iridium sesquisulfide (space group No. 60), N atom occupying a S lattice site, 4c site (0, 0.55, 0.25); r2SCAN with HSE06 band edges; unpaired electrons (charge +1): 0.00; unpaired electrons (charge 0): 1; unpaired electrons (charge -1): 0.00
WCrCo2 (space group No. 123); rev-vdW-DF2; density of states within about 0.4 eV of the Fermi level: 0.912 states/eV per atom
NaTl2SnCl5 (space group No. 36); r2SCAN+rVV10; electrons per atom (filled shells, Cl 3p): 5.5; band centre from the valence band top (filled shells, Cl 3p): -2.37 eV
SrIr2Si2 (space group Fddd); r²SCAN; interband ε2 (0.5 eV): 38; interband ε2 (0.75 eV): 28; interband ε2 (1 eV): 23; interband ε2 (1.25 eV): 18; interband ε2 (1.5 eV): 13; interband ε2 (2 eV): 9.4
Hf3Zr2Fe2 (space group No. 12); r²SCAN; shear modulus: 46.1 GPa; Young's modulus: 122 GPa; Poisson ratio: 0.32; density: 10.3 g/cm³; hydrostatic bulk modulus: 110 GPa; universal anisotropy index: 0.36
Hf2FeB2 (space group No. 65); r²SCAN; mean Bader charge (Hf): 1.58 e; mean Bader charge (Fe): -0.83 e; mean Bader charge (B): -1.16 e
Pt5Al (space group No. 123); r²SCAN; elastic constant C33: 311.0 GPa; elastic constant C44: 72.08 GPa; Poisson's ratio (Hill average): 0.383; longitudinal speed of sound in a polycrystal: 4.220 km/s; transverse speed of sound in a polycrystal: 1.839 km/s; elastic Debye temperature: 251.1 K
rock-salt thorium(IV) carbide; HSE06; formation energy: -0.37 eV per atom; vs experiment: formation enthalpy -29.6 kcal/mol (298.15 K, combustion calorimetry)
Rb2Mg3I8 (space group No. 12); r2SCAN+rVV10; energy above hull: 47 meV/atom; cohesive energy: 2.78 eV/atom; density: 3.91 g/cm³; formation energy with spin-orbit coupling: -1.320 eV/atom
Ba2BN2F (space group No. 62), B vacancy; HSE06; transition level above valence band (0/-1): 2.68 eV; transition level below conduction band (0/-1): 1.01 eV; transition level above valence band (-1/-2): 3.59 eV; transition level below conduction band (-1/-2): 0.11 eV; transition level above valence band (-2/-3): 3.67 eV; transition level below conduction band (-2/-3): 0.02 eV
BaMg2Au3 (space group No. 63); r²SCAN; interband ε2 (0.5 eV): 63; interband ε2 (0.75 eV): 52; interband ε2 (1 eV): 47; interband ε2 (1.25 eV): 29; interband ε2 (1.5 eV): 22; interband ε2 (2 eV): 14
CuPtTeO6 (space group No. 15); r²SCAN; mean phonon frequency (Cu): 167 cm-1; mean phonon frequency (Pt): 204 cm-1; mean phonon frequency (Te): 246 cm-1; mean phonon frequency (O): 484 cm-1
SrLa2Se4 (space group No. 122); r2SCAN+rVV10; nearest neighbours (La–Se): 3.03 Å; nearest neighbours (Sr–Se): 3.09 Å
Fr3Mn2O8 (space group R-3m); HSE06; sizes of the largest moments within atomic spheres (Mn): 0.50 μB
SrLa2RhO6 (space group No. 14); r²SCAN; elastic constant (C46): -10.3 GPa
UPt3 (space group P63/mmc); r²SCAN; bulk modulus: 205 GPa; vs experiment: bulk modulus 209 GPa
Ti2SnC (space group R3m); HSE06; lowest optical phonon at the zone centre (negative if imaginary): 101.5 cm⁻¹
AgCuCdSiS4 (space group No. 82), Si vacancy; HSE06; transition level above valence band (+2/+1): 0.90 eV; transition level below conduction band (+2/+1): 1.22 eV; transition level above valence band (-1/-2): 1.18 eV; transition level below conduction band (-1/-2): 0.93 eV; transition level above valence band (-2/-3): 1.66 eV; transition level below conduction band (-2/-3): 0.46 eV
ordered In0.125Ga0.875As (space group No. 216); r²SCAN; Frohlich coupling (hole): 0.16; Frohlich coupling (electron): 0.053
Ca4Ag3Sn (space group R-3m); r²SCAN; plasma frequency: 4.14 eV; rms Fermi velocity: 6.26 ×10⁵ m/s; resistivity times mean free path: 19.9 ×10⁻¹⁶ Ω m²; lowest plasma frequency: 4.10 eV; highest plasma frequency: 4.20 eV; resistivity times mean free path along best axis: 19.6 ×10⁻¹⁶ Ω m²
TaPd6Sn (space group No. 123); HSE06; lowest optical phonon at the zone centre (negative if imaginary): 89.23 cm⁻¹
ordered Sr0.25Ca0.75O (space group No. 221); r2SCAN, of the electrons alone, at long wavelengths; birefringence: 0.000; refractive index: 1.878
germanium(IV) sulfide (space group No. 122); r²SCAN; electronic permittivity by r2SCAN: 4.89
NbSiAs (space group No. 129); r2SCAN with spin–orbit coupling (remark: The undoped crystal's own electrons and holes change the coefficient by 10 μV/K or more up to 10²¹ per cm³ at 300 K, up to 10²¹ at 600 K and up to 10²¹ at 900 K, and the second set's often at heavier doping and lower temperature too. Those values, of which some even have their sign reversed, hang on the overlap, and on giving electrons and holes the same relaxation time. r2SCAN can close a real gap. HSE06 gives these bands no gap); undoped Seebeck coefficient with scattering by density of states (300 K): -9 μV/K; undoped Seebeck coefficient with scattering by density of states (600 K): -10 μV/K; undoped Seebeck coefficient with scattering by density of states (900 K): -10 μV/K
Al5P3BiSb (space group No. 160), [1-100], [0001] shear strain component = +3.6%; PET-MAD-S 1.6 (machine-learned potential); energy relative to the unstrained cell: 2.875 meV/atom; shear stress: 1.075 GPa
Yb4Al6PoO12 (space group No. 217); r²SCAN; volume: 16.9 Å³ per atom
Ti2NbGa (space group Cmcm); r²SCAN; resistivity times mean free path along worst axis: 15.6 ×10⁻¹⁶ Ω m²
KHI2 (space group R-3m); r²SCAN; lowest optical phonon at the zone centre (negative if imaginary): 40.18 cm⁻¹; mean electronic relative permittivity: 2.651; long-wavelength refractive index (mean over directions): 1.628; birefringence (extraordinary less ordinary index): 0.372
SrZr3N4 (space group R-3m); r²SCAN; nearest neighbours (Zr–N): 2.23 Å; nearest neighbours (Sr–N): 2.62 Å
NiPdZnAl (space group No. 99); r²SCAN; states at the Fermi level per eV per atom of its element (Ni 3d): 0.57; states at the Fermi level per eV per atom of its element (Pd 4d): 0.25; states at the Fermi level per eV per atom of its element (Zn 3d): 0.009; states at the Fermi level per eV per atom of its element (Al 3p): 0.30
BaMgTe2 (space group No. 122); HSE06+D3; computed least direct gap: 2.08 eV; computed band gap with spin-orbit coupling: 1.99 eV; density: 5.05 g/cm³; energy above competing phases: 128 meV/atom
nickel(II) tellurite (space group No. 62); r2SCAN+U; formation energy: -1.18 eV per atom